Computed values

rhombohedral Zn₃PuAs₃ (space group R3̄, #148) was studied in r²SCAN, where its energy above hull (E_hull) equals 0.0 meV/atom, its cohesive energy equals 2.93 eV/atom, its density ρ equals 7.24 g/cm3 and its formation energy with SOC equals -0.593 eV/atom.
Ba3YTi2O8 (space group P-1) was studied in r2SCAN+U, where its energy above hull (E_hull) equals 40 meV/atom and its density ρ equals 5.57 g/cm3.